Calculated properties

With r2SCAN, we obtain for Y2RuGe2 [#12] (remark: the magnetic order is undecided) a total magnetic moment of 0.18 μB/formula unit.

Calculations on SrSnSe2 [#166] with r2SCAN+rVV10 yield a total magnetic moment of 0.00 μB/formula unit.

With r2SCAN, we obtain for Li2Mg2W2O9 [P3c1] a total magnetic moment of 0.00 μB/formula unit.

Calculations on CoNiCuIn [#47] with vdW-DF2 (remark: another spin order may be lower) yield a total magnetic moment of 1.14 μB/formula unit.

With WC, we obtain for Hf2CrRh [#123] a total magnetic moment of 1.02 μB/formula unit.

Calculations on Fe2PdPtTe8 [#12] with PBEsol (remark: another spin order may be lower) yield a total magnetic moment of 1.50 μB/formula unit.

Calculations on Al2HfS5 [#164] with r2SCAN+rVV10 yield a total magnetic moment of 0.00 μB/formula unit.

With PBE, we obtain for Mn3Co3BeB2 [#174] a total magnetic moment of 10.86 μB/formula unit.

Calculations on NbRhP [Pnma] with r2SCANh yield a total magnetic moment of 0.22 μB/formula unit.

Calculations on kuksite (Pb3Zn3(TeO6)(PO4)2) with r2SCAN+rVV10 yield a total magnetic moment of 0.00 μB/formula unit.

With r2SCAN, we obtain for Cr3GeN [#115] a total magnetic moment of 0.00 μB/formula unit.

Calculations on TiNi4 [R-3m] with BEEF-vdW (remark: doubtful; another spin order may be lower) yield a total magnetic moment of 1.37 μB/formula unit.

With PBE+U, we obtain for KCrGe3O8 [P-1] (remark: another spin order may be lower) a total magnetic moment of 3.00 μB/formula unit.

Calculations on La3YI2O12Cl2 [#18] with r2SCAN yield a total magnetic moment of 0.00 μB/formula unit.

Calculations on Na2InGaGe4 [Cc] with r2SCAN yield a total magnetic moment of 0.00 μB/formula unit.

Calculations on LaPd2VO6 [#2] with r2SCAN yield a total magnetic moment of 0.00 μB/formula unit.

With HSE06, we obtain for Ba3SrV2O8 [#38] (remark: another spin order may be lower) a total magnetic moment of 2.00 μB/formula unit.

With r2SCAN, we obtain for Tl5HgVO6 [P-31c] a total magnetic moment of 0.00 μB/formula unit.

With r2SCAN+U, we obtain for ZnFe4SiO8 [Imm2] a total magnetic moment of 0.00 μB/formula unit.

Calculations on Fe3Ni2 [C2/m] with AM05 yield a total magnetic moment of 8.82 μB/formula unit.

Calculations on NaCoF6 [#148] with r2SCAN (remark: another spin order may be lower) yield a total magnetic moment of 2.0 μB/formula unit.

Calculations on Na2Li2MoO4 [C2/m] with N12 (remark: another spin order may be lower) yield a total magnetic moment of 1.99 μB/formula unit.

With r2SCAN+rVV10, we obtain for Ho2CrO2S4 [Immm] (remark: 4f moments left out) a total magnetic moment of 0.00 μB/formula unit.

Calculations on MnBi2P2I2 [#166] with PBE (remark: another spin order may be lower) yield a total magnetic moment of 4.95 μB/formula unit.